Computed values

When HfO$_2$ covered by CdZr is calculated with r2SCAN meta-GGA (remark: a learned potential made the glass; this method failed a lab check: effective work function on HfO₂), the effective gate work function φ$_m$,eff is 3.57 eV.